First-principles data

Calculations on the Te(10-10) (P3121)/AlInAs2(001) (P-4m2) [zincblende (100)] heterojunction with r2SCAN+rVV10 with HSE06 band edges yield a valence band step from AlInAs2 to Te of 0.456 eV and a conduction band step from AlInAs2 to Te of -0.530 eV.
With SevenNet-l3i5 (machine-learned potential), we obtain for neutral O(i) in CaZrTi2O7 (C2) (33-atom cell, from the pure elements) an energy of formation of 1.02 eV.
Calculations on PbGe3O8 (P2/m) with PBEsol yield a v_t (polycrystal) of 3.650 km/s and an elastic Debye temperature θ_D of 552.8 K.
With r2SCAN+rVV10, we obtain for Na2TlHoI6 (R3) an ab-plane hole mass of 1.8 m0 and a m_h* along c of 2.4 m0.